Simulation summary

- Br$_{2}$O$_{5}$ in P2$_{1}$/c: r²SCAN+rVV10 net magnetization 0.00 μ_B/atom
- Ir$_{2}$ScSi$_{2}$ in Pbcm: r2SCAN ρ 10.81 g/cm^3, energy relative to competing phases 78 meV/atom, cohesive energy per atom 6.50 eV atom⁻¹, density of states at the Fermi level 0.30 per eV per atom
- Ga$_{11}$Zn$_{3}$Zr$_{4}$ in Pmmm: PBE formation energy per atom -0.41 eV atom⁻¹
- B$_{4}$C$_{2}$La in I4/mmm: r2SCAN volume 8.9 A^3/atom
- MoSTe in R3m, sheet, 1 layer: PBE+D3(BJ) cleaving energy 0.70 J m⁻²
- As$_{2}$Ge$_{2}$Te$_{5}$ in P$\bar{3}$m1, +1.6% biaxial strain in the (0001) plane: rev-vdW-DF2 strain energy 3.591 meV/atom, mean in-plane stress (negative in compression) 1.295 GPa
- Ag$_{2}$BaS$_{2}$ in I4$_{1}$/amd: r2SCAN formation energy per atom -1.07 eV atom⁻¹
- AgCuTi$_{2}$ in P3m1: EAM (force field) wavenumber of the lowest-lying optical phonon at the Brillouin zone centre (negative if imaginary) 65.23 1/cm